Calculated properties

1. Rb$_{2}$Pb$_{2}$Te$_{2}$Se (C2/m): r²SCAN+rVV10 shifted to the HSE06 gap calculated onset above band gap 0.11 eV, onset of direct absorption at 10 per μm 2.02 eV, direct absorption at 589 nm 18 per μm, efficiency of an ideal solar cell 0.5 μm thick by direct absorption 28.9 %
2. Na8Sb2Po (Immm): r²SCAN shifted to the HSE06 gap + spin-orbit coupling calculated onset above band gap 0.19 eV, onset of direct absorption at 10 per μm 2.22 eV, direct absorption at 589 nm 9.2 per μm, efficiency of an ideal solar cell 0.5 μm thick by direct absorption 20.6 %
3. TlNdAg2S3 (Pnma): r²SCAN shifted to the HSE06 gap (remark: 4f levels left out) calculated onset above band gap 0.02 eV, onset of direct absorption at 10 per μm 3.11 eV, direct absorption at 589 nm 0.00 per μm, efficiency of an ideal solar cell 0.5 μm thick by direct absorption 14.7 %
4. Rb3Mg2USe6 (C2/m): r²SCAN+rVV10 shifted to the HSE06 gap calculated onset above band gap 0.26 eV, onset of direct absorption at 10 per μm 2.80 eV, direct absorption at 589 nm 0.00 per μm, efficiency of an ideal solar cell 0.5 μm thick by direct absorption 11.4 %